Calculated properties

- tetragonal Sr$_3$Ga$_2$O$_6$ (#139), Si at the Ga position: DD-RSH-CAM (+1/0) defect level above the top of the valence band 4.31 eV, (+1/0) defect level below the bottom of the conduction band 0.02 eV
- triclinic C$_2$H$_7$GdO$_8$S (#2): r2SCAN+rVV10 C44 14.0 GPa, C55 30.1 GPa, C66 24.8 GPa, C14 0.2 GPa, C15 0.6 GPa, C16 0.1 GPa
- YCuO$_2$(11$\bar{2}$2) [P6$_3$/mmc]/ZnIn$_2$Te$_4$(100) [I$\bar{4}$] stack: r2SCAN+rVV10 separation work 0.819 J m-2, shortest interatomic distance across the interface 2.03 angstrom, interface dipole potential -0.491 eV
- monoclinic CuN$_4$H$_{12}$I$_4$ (#12): r2SCAN+U+rVV10 modulus of the nitrogen nuclear quadrupole coupling e²Qq/h 2.33 MHz, highest pure quadrupole resonance frequency of nitrogen 1.77 MHz